Computed values

rhombohedral Sr5Cr5O14 in R-3m
functional: a test of r²SCAN+U's magnetic order (no splitting calculated)
remark: not an altermagnet
HSE06 mean altermagnetic band splitting: 0.000 eV

monoclinic Na2Mn(SO4)2 in C2/c
functional: a test of r²SCAN+U's magnetic order (no splitting calculated)
HSE06 mean altermagnetic band splitting: 0.000 eV

TbRuO4 in P21/c
functional: DFT-HSE06
HSE06 mean altermagnetic band splitting: 0.047 eV

rhombohedral terbium orthoferrite (TbFeO3) in R3c
functional: DFT-HSE06
HSE06 mean altermagnetic band splitting: 0.035 eV